Computed values

At the r²SCAN level, the (100) surface of Sr2IrO3 (Immm) (3.6 Å film) shows a density of states within about 0.2 eV of the Fermi level of 0.460 states/eV per atom. According to HSE, MgPtPdSi (Pmmm) (on the lattice of MgPtPdGe) has a density of states within about 0.2 eV of the Fermi level of 0.338 states/eV per atom and a mean Fermi velocity of 8.444 10⁵ m/s. At the HSE level, Ti3AlC (Pm-3m) (+1.5% uniaxial strain along [110]) shows a density of states within about 0.2 eV of the Fermi level of 0.437 states/eV per atom, an energy relative to the unstrained cell of 2.584 meV/atom and a uniaxial stress, positive in tension of 3.839 GPa. According to rVV10, AlV$_{2}$C MAX phase (P6$_{3}$/mmc) has a density of states within about 0.2 eV of the Fermi level of 0.586 states/eV per atom. According to HSE, tetragonal GaAgW (P4/nmm) has a density of states within about 0.2 eV of the Fermi level of 0.249 states/eV per atom. At the vdW-DF2 level, tetragonal CoVGe$_{2}$ (P4/nmm) shows a density of states within about 0.2 eV of the Fermi level of 0.932 states/eV per atom. At the MS2 level, cubic GaLi$_{3}$ (Fm$\bar{3}$m) (-3.6% biaxial (110) strain at constant perpendicular cell length) shows a density of states within about 0.2 eV of the Fermi level of 0.371 states/eV per atom, a mean Fermi velocity of 8.413 10⁵ m/s, an energy relative to the unstrained cell of 11.28 meV/atom and a mean in-plane stress, positive in tension of -3.289 GPa. At the HSE12 level, the (100) surface of CaAu4Cd2 (I4/mmm) (7.1 Å film) (remark: doubtful) shows a density of states within about 0.2 eV of the Fermi level of 0.274 states/eV per atom.